{"formula": "ScWCr", "sg": "Imma", "xc": "DFT (r2SCAN)", "energy above hull [meV/atom]": 185, "cohesive energy [eV/atom]": 4.98, "states at Fermi level [per eV per atom]": 1.00, "unenhanced Sommerfeld coefficient [mJ/(mol K²)]": 7.05, "density [g/cm³]": 8.95, "formation energy with spin-orbit coupling [eV/atom]": 0.193}
{"formula": "Ni₅As", "sg": "Cmmm", "xc": "DFT (r2SCAN)", "energy above hull [meV/atom]": 61, "cohesive energy [eV/atom]": 4.42, "states at Fermi level [per eV per atom]": 1.05, "unenhanced Sommerfeld coefficient [mJ/(mol K²)]": 14.88, "density [g/cm³]": 9.28}